Simulation summary

| Crystal | Symmetry | System | observed | Theory | Remark | Result |
|---|---|---|---|---|---|---|
| Y₆SbTe₃Se₂ | #12 | - | - | r²SCAN+rVV10 | - | N(EF) including spin-orbit coupling 0.43 per eV per atom |
| K₂SnSe₃ | #2 | (001) plane strained biaxially by -0.5% | - | DFT-PBEsol | - | frequency of the lowest Γ-point optical mode (negative values denote imaginary frequencies) 35.49 1/cm; orientationally averaged electronic relative permittivity εr,∞ 4.862; mean long-wavelength refractive index 2.205 |
| ordered MgSn₀.₅Si₀.₅N₂ | #121 | at 1.5 GPa | - | TPSS | - | computed Eg^dir 1.862 eV |
| γ-magnesium orthogermanate | - | Ge on the Mg site | - | DFT-HSE06 | further charges may be stable | E(2+/0) - E_VBM 3.97 eV; E_CBM - E(2+/0) 1.25 eV |
| TlCa₂AcTe₄ | #10 | - | - | r²SCAN+rVV10 shifted to the HSE06 gap | - | long-wavelength index of refraction 2.67; electronic contribution to the dielectric constant 7.14; refractive index at a wavelength of 589 nm 2.96; optical anisotropy Δn in the long-wavelength limit 0.049; birefringence at a wavelength of 589 nm 0.070; absorption threshold for vertical transitions at α = 1 μm⁻¹ 2.63 eV |
| Mg₄MnTe₅ | #82 | - | - | r²SCAN+rVV10 | - | average frequency weighted by the Mg partial VDOS 227 1/cm; average frequency weighted by the Mn partial VDOS 154 1/cm; average frequency weighted by the Te partial VDOS 95 1/cm |
| theta-aluminum oxide | - | - | Al2O3 (phase not stated): refractive index = 1.768 (single crystal, at 589.3 nm, 300 K); Al2O3 (sapphire, R-3c): size of the birefringence = 0.008 (single crystal, at 1053 nm) | r²SCAN, of the electrons alone, at long wavelengths | - | optical birefringence 0.010; index of refraction 1.724 |
| Ti₅TaPt₆ | #65 | - | - | DFT-PBEsol | - | ΔHf -0.88 eV/atom |
| manganese distannide | #70 | - | - | DFT-r2SCAN | - | N(EF) including spin-orbit coupling 0.48 per eV per atom |
| La₂Au₆Si | #164 | - | - | PET-MAD-S 1.6 (machine-learned potential) | - | ΔHf -0.64 eV/atom |
| lithium orthothioborate | #62 | S self-interstitial, growth conditions giving the lowest defect formation energy | - | r²SCAN with HSE06 band edges | - | formation energy in the +2 charge state with the Fermi level at the valence band maximum -0.04 eV; formation energy in the +1 charge state with the Fermi level at the valence band maximum 0.34 eV; formation energy in the 0 charge state with the Fermi level at the valence band maximum 0.83 eV; formation energy in the -1 charge state with the Fermi level at the valence band maximum 4.06 eV; formation energy in the -2 charge state with the Fermi level at the valence band maximum 6.22 eV |
| Pm3̄m Fe₄N (111) on top of R3̄m KPrTe₂ (0001) | - | - | - | r²SCAN+rVV10 with HSE06 band edges | this method failed a lab check: a barrier's change between two metals on one substrate; 4f levels left out | Schottky barrier to the conduction band 1.77 eV; Schottky barrier to the valence band -0.17 eV |
| ordered Mg₀.₄Cd₀.₂Hg₀.₂Zn₀.₂S | #8 | - | - | DFT-r2SCAN | - | average volume per atom 23.1 Å3/atom |
| URhAl | #189 | - | - | DFT-r2SCAN | - | real part of the dielectric function at 633 nm 1.4; imaginary permittivity ε″ at 633 nm 25 |
| TaNiRhPd | Pmmm | - | - | DFT-r2SCAN | - | average Bader volume of Ta 12.6 Å^3; average Bader volume of Ni 11.8 Å^3; average Bader volume of Rh 15.8 Å^3; average Bader volume of Pd 15.5 Å^3 |
| AgTiMoO₆ | #1 | - | - | r²SCAN and HSE06 | - | electronic contribution to the dielectric constant 6.48; lattice contribution to the static dielectric constant 17.7; index of refraction 2.55; optical birefringence 0.619; reflectance in the transparent region below the gap 0.190; optical polarizability 16.8 Å³ per formula unit |